When Al3Sc7 (space group Immm) is calculated with r2SCAN meta-GGA, the Curie-Weiss temperature θ_CW is 224 K.
We ran GW (G0W0 from r2SCAN) on CaNb2O4 (space group Pbcm) and found that its computed energy gap is 2.09 eV.
We ran DFT (PBEsol) on AlBi3Ga3P (space group Pmm2) and found that its Debye temperature Θ_D from the average sound velocity is 209.1 K.
When Cu4Ge4Nb5 (space group I4/m) is calculated with r2SCAN meta-GGA, the shear modulus of elasticity is 89.4 GPa, the Young's modulus E is 230 GPa, the lateral contraction ratio ν is 0.29, the volumetric mass density is 8.60 g/cm³, the incompressibility K is 181 GPa and the universal anisotropy is 0.26.
We ran r2SCAN+D3(BJ)+SOC on an ultrathin sheet of copper aluminum ditelluride (CuAlTe2) (space group Pm) (2-layer stack) and found that its cleavage energy is 0.34 J/m2.
When Mg_{Si} in olivine-type Mg2Se4Si is calculated with r2SCAN with HSE06 band edges, the emission linewidth at 300 K for electron capture by the -1 charge state is 0.39 eV.
When Ga4Ir5Y2 (space group Fmmm) is calculated with r2SCAN meta-GGA, the computed E_gap with SO coupling is 0.00 eV.
We ran r2SCAN meta-GGA on manganese ferrite (MnFe2O4) (space group R-3) and found that its B_0 is 115 GPa. Measurements on MnFe2O4 (spinel, Fd-3m) find a bulk modulus of 185 GPa.
When Cu (110)/1L-BiOCl is calculated with r2SCAN+rVV10, the unrelaxed separation energy per unit area is 0.527 J/m2, the monolayer–substrate separation is 2.30 angstrom, the work function Φ of the contact is 4.46 eV and the vacuum level (VL) shift due to the added sheet is -0.207 eV.
We ran r2SCAN+U on CaTi2O4 (space group Pmmn) and found that its net magnetization is 0.00 Bohr magnetons per atom.
When Ag3Ga4PdSr2 (space group P-4m2) is calculated with r2SCAN meta-GGA, the ρλ figure of merit along the worst transport axis is 28.8 ×10⁻¹⁶ Ω m².
When As2BaNa3PSr2 (space group Amm2) is calculated with r2SCAN+rVV10, the E_above_hull is 7 meV per atom, the energy of cohesion is 3.17 eV atom⁻¹ and the volumetric mass density is 3.81 g/cm³.